Computed values

cubic ordered Ga₀.₂₅Al₀.₇₅N (No. 215) by PBEsol on HSE06 bands + spin-orbit coupling => electron mobility averaged over all directions at 300 K 473.7 cm²/(V s), one-third of the trace of the hole mobility tensor at 300 K 30.99 cm²/(V s) [expt.: Ga0.25Al0.75N (alloy, P63mc): electron mobility 23.3 cm²/(V s) (film, 8.1e+18 carriers per cm³, n-type, Si-doped)]